DFT results

1. Ni₂GaSi (space group P4/mmm): r2SCAN meta-GGA cell volume 45.64 Å³, number of atoms in the cell 4
2. PbSnO3 (space group C2/m): MACE-MPA-0 (machine-learned potential) unit-cell volume (20 atoms) 301.4 Å³
3. K₃AgZr₂Se₆ (space group C2/m): r2SCAN+rVV10 volume of the conventional unit cell (24 atoms) 632.2 Å³
4. NiCo₂O₆ (space group P3̄1m): r2SCAN meta-GGA unit cell volume (9 atoms) 92.07 Å³
5. Ge5Sb3 (space group Pm-3m): DFT (PBEsol) unit cell volume 180.2 Å³, number of formula units Z 1
6. YGa₆AlN₈ (space group P4̄2m): DFT (PBEsol) volume of the unit cell 191.4 Å³, number of atoms in the cell 16, volume per atom 11.96 Å³
7. B2 MnRh: BEEF-vdW unit cell volume 28.36 Å³, number of atoms in the cell 2
8. Ce₂NiRh₅B₂ (space group I4/mmm): DFT (PBEsol) unit cell volume 287.0 Å³, number of atoms in the cell 20, volume per atom 14.35 Å³
9. η-MgZn2 (space group P63/mmc): DFT (PBE) volume of the conventional unit cell 201.1 Å³, number of formula units Z 4
10. CaCu₂ (space group P6/mmm): r2SCAN meta-GGA unit cell volume (3 atoms) 57.96 Å³
11. Pb₂In₂STe₄ (space group P3̄m1): rev-vdW-DF2 unit-cell volume 279.5 Å³, number of atoms in the cell 9
12. Mg₂ScZn₆ (space group P6/mmm): DFT (PBEsol) volume of the conventional unit cell (9 atoms) 147.6 Å³